Computed values

| Formula | Space group | Functional | Result |
|---|---|---|---|
| VRh2Cu | P4/mmm | r2SCAN | shortest Rh–Cu bond length 2.59 angstrom; shortest V–Rh bond length 2.59 angstrom |
| Ca4ScNb3N8 | R-3m | r2SCAN | shortest Nb–N bond length 2.16 angstrom; shortest Sc–N bond length 2.23 angstrom; shortest Ca–N bond length 2.40 angstrom |
| TiAg2Zn4 | Cmmm, orthorhombic | r2SCAN | shortest Zn–Zn distance 2.65 angstrom; shortest Ag–Zn bond length 2.76 angstrom; shortest Ti–Zn bond length 2.78 angstrom |
| Ba2CeUO6 | C2/m, monoclinic | r2SCAN+U | shortest U–O bond length 2.16 angstrom; shortest Ce–O bond length 2.37 angstrom; shortest Ba–O bond length 2.67 angstrom |
| Ca4ZnIn3 | P4/mmm | r2SCAN | shortest Ca–Zn bond length 3.20 angstrom; shortest Ca–In bond length 3.31 angstrom |
| Zr5Ga2Bi | I4/mcm, tetragonal | r2SCAN | shortest Ga–Ga distance 2.82 angstrom; shortest Zr–Ga bond length 2.82 angstrom; shortest Zr–Bi bond length 3.05 angstrom |
| Ca2Pt3O8 | C2/m | r2SCAN | shortest Pt–O bond length 1.99 angstrom; shortest Ca–O bond length 2.28 angstrom |
| V5Fe3 | P4/mmm, tetragonal | r2SCAN | shortest V–Fe bond length 2.54 angstrom |
| Ta3B4 | Immm, orthorhombic | r2SCAN | shortest B–B distance 1.80 angstrom; shortest Ta–B bond length 2.36 angstrom |
| Ca2Mn2Zn15 | R-3m, rhombohedral | r2SCAN | shortest Mn–Mn distance 2.54 angstrom; shortest Zn–Zn distance 2.55 angstrom; shortest Ca–Zn bond length 3.17 angstrom |
| NbPdAuZn | P4mm | r2SCAN | shortest Pd–Zn bond length 2.63 angstrom; shortest Au–Zn bond length 2.76 angstrom; shortest Nb–Pd bond length 2.84 angstrom |
| MgZnTi2O6 | R3 | r2SCAN | shortest Ti–O bond length 1.86 angstrom; shortest Zn–O bond length 2.02 angstrom; shortest Mg–O bond length 2.05 angstrom |